compound  space group  system  theory  remark  energy of the lowest plasmon for the best-conducting or the mean polarisation [eV]
Ta3Se (tantalum selenide)  P4/nmm  wavelength: 633, thickness: 10  r²SCAN, for the best-conducting or the mean polarisation  above a zero of ε1 at 2.45 eV that is too damped to count  22.03